r²SCAN+rVV10 predicts that NiTa₂Te₇ (C2/m) has an average net Bader charge per Ni atom of -0.01 e, an average net Bader charge per Ta atom of 1.38 e and an average net Bader charge per Te atom of -0.39 e.
DFT-r2SCAN gives F₆GeLiNa (P312) a lowest q = 0 optical phonon frequency ν_opt (minus sign if imaginary) of 124.3 cm⁻¹, a mean electronic dielectric constant ε_∞ of 1.911, a long-wavelength refractive index n_∞ averaged over polarisation directions of 1.383 and a signed birefringence (n_ε − n_ω) of -0.023.
DFT-r2SCAN gives SrAuAl (P213) an unscreened intraband plasma energy of 2.56 eV, a ħω of the lowest plasmon of 9.85 eV, a negative of the ratio of the real to the imaginary part of the permittivity at 633 nm of 0.32, a solar-weighted absorptance of an optically thick sample of 42 %, a luminous transmittance of a 10 nm thick film of 29 % and an average interband ε₂ between 800 and 2500 nm of 33.
DFT-r2SCAN predicts that AgAu2Zn4 (P21/m) has a mean Bader basin volume V_Bader of Ag of 16.9 Å^3, a mean Bader basin volume V_Bader of Au of 20.6 Å^3 and a mean Bader basin volume V_Bader of Zn of 13.3 Å^3.
r²SCAN+rVV10 with HSE06 band edges predicts that substitutional As on the Se site in Se₂SrTe (Pm) (2c site (-0.01, 0.25, 0.65), most favorable growth conditions for this defect) has a formation energy for E_F in the middle of the band gap of 0.98 eV.
r²SCAN+U gives Ba₂FMnO₃ (P4/nmm) a rigidity modulus of 42.2 GPa, a Young's modulus (Y) of 110 GPa, a Poisson's coefficient ν of 0.31, a mass per unit volume of 5.97 g/cc, a bulk modulus B of 94.0 GPa and a universal anisotropy of 0.53.
DFT-HSE06 gives the (100) surface of Sc5Bi4Se (I4/mmm) (8.3 Å film) (remark: doubtful: it includes the strain energy of another functional's geometry) a specific surface energy of 0.91 J/m^2.
r²SCAN+U predicts that BaF₇Fe₂ (P1̄) has a 11 component of the elastic stiffness tensor in Voigt notation of 80.9 GPa, a 12 component of the elastic stiffness tensor in Voigt notation of 46.0 GPa, a 13 component of the elastic stiffness tensor in Voigt notation of 44.1 GPa, a 22 component of the elastic stiffness tensor in Voigt notation of 109 GPa, a 23 component of the elastic stiffness tensor in Voigt notation of 44.1 GPa and a 33 component of the elastic stiffness tensor in Voigt notation of 90.5 GPa.
DFT-r2SCAN predicts that Cu₂LaO₂Te₂Y (P4mm) (remark: signs depend on the cell's orientation) has a frequency-doubling coefficient d31 of -6.12 pm/V and a frequency-doubling coefficient d33 of 5.15 pm/V.
DFT-r2SCAN gives the (100) surface of CoRhAs (Pnma) (ending in Rh over Co) a surface relaxation Δz of the outer Rh atoms (relative to the slab center, outward positive) of -0.27 angstrom.
optPBE-vdW gives Ca3GdNP2 (Immm) a maximum spin magnetic moment on a single atom of 6.739 Bohr magnetons.
DFT-r2SCAN gives ClN₃Pb (P2₁/m) (uniaxial strain ∥ [001]: +2.4%, transverse dimensions constant) (remark: without LO-TO splitting) a highest-frequency Γ mode without LO–TO splitting of 2092 cm⁻¹.
DFT (LDA) gives A15 tungsten a D(E) averaged from about 0.4 eV below to about 0.4 eV above E_F of 0.444 states/eV per atom.
r²SCAN + spin-orbit coupling predicts that VCoNi (Cmcm) has an orbital contribution to the V magnetic moment with spins oriented along the a axis of 0.002 Bohr magnetons, an orbital contribution to the Co magnetic moment with spins oriented along the a axis of 0.045 Bohr magnetons, an orbital contribution to the Ni magnetic moment with spins oriented along the a axis of 0.003 Bohr magnetons, an orbital contribution to the V magnetic moment with spins oriented along the c axis of 0.004 Bohr magnetons, an orbital contribution to the Co magnetic moment with spins oriented along the c axis of 0.044 Bohr magnetons and an orbital contribution to the Ni magnetic moment with spins oriented along the c axis of 0.008 Bohr magnetons.
DFT-r2SCAN predicts that B₂CrZr (Amm2) has a compression modulus of 219 GPa.
r²SCAN+rVV10 gives Pbcn W2C(010) on F-43m BAs(110) a shortest film–substrate distance of 1.60 angstrom and an interfacial dipole energy of -0.56 eV.